DFT results

According to DFT-r2SCAN, HfIr2Pt [P4/mmm] has a real permittivity ε′ at 633 nm of 5.0 and an imaginary permittivity ε″ at 633 nm of 20.
At the r2SCAN+rVV10 level, tetragonal As4 Cu1 Mg1 Sn2 [I4̄] shows a real permittivity ε′ at 633 nm of 8.6 and an imaginary permittivity ε″ at 633 nm of 8.8.
At the DFT-r2SCAN level, D03 Ta₃W shows a real permittivity ε′ at 633 nm of -0.22 and an imaginary permittivity ε″ at 633 nm of 13.
At the DFT-r2SCAN level, orthorhombic Al1 Ru2 Sc1 [Imm2] shows a real permittivity ε′ at 633 nm of 6.3 and an imaginary permittivity ε″ at 633 nm of 23.
According to DFT-r2SCAN, hexagonal Al3 Hf3 Rh2 [P6̄2m] has a real permittivity ε′ at 633 nm of -2.0 and an imaginary permittivity ε″ at 633 nm of 26.
According to DFT-r2SCAN, tetragonal Co1 Ni2 V1 [I4̄m2] has a real permittivity ε′ at 633 nm of 1.1 and an imaginary permittivity ε″ at 633 nm of 44.
At the DFT-r2SCAN level, orthorhombic Mo1 Ru3 Sc2 [Cmmm] shows a real permittivity ε′ at 633 nm of 6.6 and an imaginary permittivity ε″ at 633 nm of 37.
At the DFT-r2SCAN level, trigonal B1 Mg1 Sc1 [P3̄m1] shows a real permittivity ε′ at 633 nm of -12 and an imaginary permittivity ε″ at 633 nm of 20.
According to DFT-r2SCAN, tetragonal Cu1 Fe1 Pt2 [I4/mmm] has a real permittivity ε′ at 633 nm of -1.6 and an imaginary permittivity ε″ at 633 nm of 35.
According to DFT-r2SCAN, Y2Ir [Pnma] has a real permittivity ε′ at 633 nm of 1.4 and an imaginary permittivity ε″ at 633 nm of 16.
At the DFT-r2SCAN level, Mg6Rh5Ir [Immm] shows a real permittivity ε′ at 633 nm of -6.5 and an imaginary permittivity ε″ at 633 nm of 9.6.
According to DFT-r2SCAN, monoclinic C5 Nb6 O1 [C2/m] has a real permittivity ε′ at 633 nm of -9.4 and an imaginary permittivity ε″ at 633 nm of 19.
At the DFT-r2SCAN level, MgRhZn [Imma] shows a real permittivity ε′ at 633 nm of -5.6 and an imaginary permittivity ε″ at 633 nm of 13.
According to DFT-r2SCAN, orthorhombic Er2 Ru3 Si5 [Ibam] has a real permittivity ε′ at 633 nm of 8.4 and an imaginary permittivity ε″ at 633 nm of 15.
According to DFT-r2SCAN, orthorhombic Mn3 Rh4 V1 [Pmmm] has a real permittivity ε′ at 633 nm of -3.2 and an imaginary permittivity ε″ at 633 nm of 29.
At the DFT-r2SCAN level, orthorhombic Al1 Ni1 Pt4 [Cmmm] shows a real permittivity ε′ at 633 nm of -12 and an imaginary permittivity ε″ at 633 nm of 28.